First-principles data

With DFT (PBEsol), we obtain for CuKO (I4/mmm, no. 139) a volume of the conventional unit cell of 457.8 Å³ and a number of formula units Z of 8.
Calculations on Cu₂BaGe (P6₃/mmc, no. 194) with HSE06 hybrid DFT yield a unit cell volume (8 atoms) of 180.3 Å³ and a volume per atom of 22.54 Å³.
With GFN1-xTB (tight binding), we obtain for wurtzite gallium phosphide (P6₃mc, no. 186) a conventional cell volume (4 atoms) of 90.13 Å³.
Calculations on Ni₈Co₂Ge (C2/m, no. 12) with r2SCAN meta-GGA yield a cell volume V of 236.9 Å³ and a number of atoms in the cell of 22.
Calculations on CeSbTe (P4/nmm, no. 129) with r2SCAN+rVV10 yield a unit cell volume (6 atoms) of 179.2 Å³ and a volume per atom of 29.87 Å³.
Calculations on CZTS (Ama2, no. 40) with r2SCAN meta-GGA yield a cell volume (Z = 4) of 639.4 Å³.
With r2SCAN meta-GGA, we obtain for MoNb₃Hf₂ (Cmmm, no. 65) a unit-cell volume (12 atoms) of 227.3 Å³ and a volume per atom of 18.94 Å³.
With DFT (PBEsol), we obtain for HgTe (P3221) a unit cell volume of 179.2 Å³ and a number of formula units Z of 3.
With r2SCAN meta-GGA, we obtain for RuMgLaBaO₆ (F4̄3m, no. 216) a cell volume V (Z = 4) of 502.8 Å³ and a volume per atom of 12.57 Å³.
Calculations on PtTaSi (P6₃mc, no. 186) with r2SCAN meta-GGA yield a unit cell volume (6 atoms) of 92.34 Å³.
Calculations on LiKMoO4 (I-4) with SevenNet-0 (machine-learned potential) yield a cell volume V of 277.0 Å³, a number of atoms in the cell of 14 and a volume per atom of 19.78 Å³.
Calculations on Al₄RuIr₅Ta₂ (I4/mmm, no. 139) with HSE06 hybrid DFT yield a cell volume V of 336.8 Å³, a number of atoms in the cell of 24 and a volume per atom of 14.03 Å³.
Calculations on Ba3WN4 (Pbca) with r2SCAN meta-GGA yield a conventional cell volume (64 atoms) of 1388 Å³.
Calculations on PdCoSi₄ (R3̄m, no. 166) with DFT (PBE) yield a cell volume V (hexagonal axes, 36 atoms) of 519.6 Å³.
Calculations on TlGa4P5 (I-4) with r2SCAN+rVV10 yield a volume of the conventional unit cell of 425.4 Å³ and a number of formula units Z of 2.
With r2SCAN meta-GGA, we obtain for Na₂HCl (R3̄m, no. 166) a unit cell volume (hexagonal axes) of 219.9 Å³ and a number of atoms in the cell of 12.
With r2SCAN meta-GGA, we obtain for Nb₄O₅N₃ (Pmm2, no. 25) a unit cell volume of 155.8 Å³ and a number of formula units Z of 1.
With PET-OMat-S (machine-learned potential), we obtain for Hf2CuIn (I4/mmm) a volume of the unit cell (Z = 4) of 306.8 Å³.
With HSE06 hybrid DFT, we obtain for ZnPb₃O₄ (P2₁3, no. 198) a volume of the unit cell (Z = 4) of 705.9 Å³ and a volume per atom of 22.06 Å³.
With DFT (PBE), we obtain for MoMgCd₂O₆ (I4/m, no. 87) a volume of the conventional unit cell of 237.9 Å³ and a number of atoms in the cell of 20.
With rev-vdW-DF2, we obtain for alpha-lead(II) oxide a unit cell volume (Z = 2) of 81.93 Å³ and a volume per atom of 20.48 Å³.
With PET-OMat-S (machine-learned potential), we obtain for C1b MnNiSb a unit cell volume (12 atoms) of 206.9 Å³.
With r2SCAN meta-GGA, we obtain for sodium aluminate (Fd3̄m, no. 227) a unit cell volume (Z = 8) of 499.8 Å³.
With MACE-MPA-0 (machine-learned potential), we obtain for ZnAgZr₄ (P4/mmm, no. 123) a cell volume V of 125.4 Å³ and a number of atoms in the cell of 6.